Computed values

YNiAuSi2 (I-4m2) was studied in r2SCAN, where its field gradient's asymmetry (Si) equals 0.01.